First-principles data

ScAlF6 (R-3), temperature: 300
functional: Boltzmann equation in PET-MAD (on a structure that the potential relaxed and DFT didn't)
MLIP-BTE mean free path Λ_50 at 50% thermal conductivity accumulation at 300 K: 5.4 nm